Computed values

- rhombohedral PtTa4 (R-3m): HSE cell volume per atom 17 Å³ per atom
- cubic Sr4Sb3 (I-43d): r2SCAN+rVV10 cell volume per atom 35 Å³ per atom
- Cd4SeTe3 (P4/mmm): GGA-PBEsol cell volume per atom 26 Å³ per atom
- monoclinic RbCsH2S2 (Pm), biaxially strained by +0.75% in the (100) plane: r²SCAN cell volume per atom 29 Å³ per atom